DFT results

La2Ag6Ga3 in P-62m by DFT-r2SCAN → unsigned quadrupole coupling constant (QCC) of Ga 7.41 MHz, highest nuclear quadrupole resonance frequency of gallium 3.82 MHz
monoclinic ordered In₀.₁₂₅Ga₀.₈₇₅N in Cm by DFT-r2SCAN (remark: without LO-TO splitting) → ω_max(Γ) 694 cm⁻¹
monoclinic intermetallic Ba₂PdPt in P2₁/m by DFT-r2SCAN → modulus of elasticity in shear 16 GPa, Young's modulus 43 GPa
rhombohedral intermetallic Cd₄La₃CePd₈ in R3̄m by PET-OMat-S (machine-learned potential) → formation energy from the elements -0.66 eV per atom